First-principles data

[r2SCAN+rVV10, from the optical spectrum] In2NiY (No. 63): intraband plasma energy ħω_p = 3.77 eV
[r2SCAN+rVV10, from the optical spectrum] LaBa4O5 (No. 79): intraband plasma energy ħω_p = 2.89 eV
[r2SCAN, from the optical spectrum] Cu3YCa2O6 (No. 12): intraband plasma energy ħω_p = 3.90 eV
[r2SCAN, from the optical spectrum] Mg3ScSi4 (No. 25): intraband plasma energy ħω_p = 3.65 eV